DD-RSH-CAM gives a S atom occupying an O lattice site in alpha-Ga2O3 (remark: further charges may be stable) a (0/2+) CTL above the VBM of 2.75 eV and a (0/2+) CTL below the CBM of 3.13 eV.
r2SCAN with HSE06 band edges gives the Lu/ZnTe(110) interface (remark: this method failed a lab check: a barrier's change between two contacts on one III–V crystal; this method failed a lab check: a barrier's change between two nitrides or other such compounds on Si or Ge) an n-type Schottky barrier of 0.47 eV and a p-type Schottky barrier of 1.49 eV.
r2SCAN+rVV10 gives a film of SrF2(111) on BaTe(100) a work of separation of 0.416 J m-2, a minimum distance across the interface d_min of 2.64 Å and an interface dipole Δ of -0.335 eV.
HSE06 gives a Si-site vacancy in zinc-blende GeSi (ordered arrangement of the alloy atoms) a total spin moment for q = +1 of 1 Bohr magnetons, a total spin moment for q = -1 of 3 Bohr magnetons and a total spin moment for q = -3 of 1 Bohr magnetons.
HSE06 gives rhombohedral AsGaInN (space group R3m) (remark: doubtful: it includes the strain energy of another functional's geometry) a ΔH_f of 0.04 eV atom⁻¹.
r²SCAN gives tetragonal Bi3LaPd12 (space group P4/mmm) a plasma energy of 2.63 eV, an RMS Fermi velocity of 3.26 ×10⁵ m/s, an interconnect figure of merit ρλ of 25.1 ×10⁻¹⁶ Ω m², a min. plasma freq. of 1.35 eV, a largest principal plasma frequency of 3.08 eV and a product of bulk resistivity and mean free path (ρ_0λ) along the optimal axis of 18.6 ×10⁻¹⁶ Ω m².
r2SCAN with HSE06 band edges predicts that a F atom occupying an O lattice site in orthorhombic BaCl2·H2O (space group Pnma) (under the most favorable growth conditions for the defect) has a defect formation energy E^f for a mid-gap Fermi level of 2.00 eV.
r2SCAN+rVV10 predicts that P63/mmc Nb4AlC3(0001) on Pnnm PtO2(110) has a minimum distance across the interface d_min of 2.06 Å and an interface dipole Δ of -2.87 eV.
r2SCAN+rVV10 with HSE06 band edges predicts that an As atom occupying a S lattice site in monoclinic HfS3 (space group P21/m) (2e (0.03, 0.25, 0.83)) has an emission FWHM at 300 K for hole capture in charge state -1 of 0.31 eV.
PBEsol predicts that hexagonal AgF (space group P63/mmc) (-1.2% equibiaxial strain in (0001)) has a DOS within ~0.2 eV of E_F of 0.310 states/eV per atom, a ⟨v_F⟩ of 1.384 10⁵ m/s, a strain-induced change in total energy of 0.797 meV per atom and a ⟨σ_∥⟩ (tension positive) of -0.835 GPa.
r²SCAN gives cubic Ba2HgO6Ta (space group Fm-3m) a volume per atom of 15.0 A^3/atom.
B3LYP gives orthorhombic HgO6V2 (space group Amm2) a calculated smallest valence-to-conduction band gap at the same k-point of 3.097 eV.
In experiments on Mn3Cr2Ge3O12 (Ia-3d), the density is 5.197 g/cm³ (garnet, X-ray density). r2SCAN+U gives Mn3Cr2Ge3O12 (space group Ia-3d) an energy above the convex hull of 10 meV per atom and a mass per unit volume of 5.16 g cm⁻³.
BLYP gives NbNi2Si2 (space group I4/mmm) a DOS within ~0.2 eV of E_F of 0.605 states/eV per atom.
HSE06 gives ZnNiCoF6 (space group P-31c) a calculated E_g of 4.93 eV.
r2SCAN+rVV10 gives a film of Pt2Si(112) on cubic La2O3(110) a minimum distance across the interface d_min of 1.64 Å and an interface dipole Δ of 2.47 eV.
r2SCAN+rVV10 predicts that monoclinic C15H15BrO3 (space group P21) has a ΔH_f of -0.20 eV atom⁻¹.
r²SCAN gives tetragonal Ca5Pd4Rh (space group P4/mmm) a ħω_p (intraband, unscreened) of 4.40 eV, a minimum unscreened plasma energy over polarizations of 3.84 eV, a position of the lowest plasmon resonance of 9.84 eV, a −ε_1/ε_2 at 633 nm of 1.0, a solar energy absorption of an opaque layer of 32 % and a light transmittance τ_v of a 10 nm layer of 44 %.
r²SCAN gives the (031) surface of Y3MgRuIr2Zn2 (space group Amm2) (ending in Zn over Y) a work function of 3.00 eV.
r²SCAN gives trigonal LaO6PdSb (space group P312) (remark: signs depend on the cell's orientation) a piezoelectric constant d14 of -4.5 pC/N and a piezoelectric constant d22 of -4.4 pC/N.
r2SCAN+rVV10 gives Al2Co3O12Si3 garnet a binding energy per atom relative to free atoms of 6.12 eV atom⁻¹.
HSE06 predicts that a (001)-oriented surface of orthorhombic O7P2Sr2 (space group Pnma) (SrO2-terminated, with P beneath, from the bulk band edges) has a surface ionization potential (IP) of 7.06 eV.
r2SCAN+U predicts that rhombohedral CoCrO3 (space group R-3) has a ΔH_f of -1.77 eV atom⁻¹.
r2SCAN+rVV10 predicts that tetragonal Bi2La2PSc2 (space group I4/mmm) has an elastic tensor component C11 of 150 GPa, an elastic tensor component C12 of 25.8 GPa, an elastic tensor component C13 of 20.2 GPa, an elastic tensor component C33 of 147 GPa, an elastic tensor component C44 of 17.9 GPa and an elastic tensor component C66 of 37.7 GPa.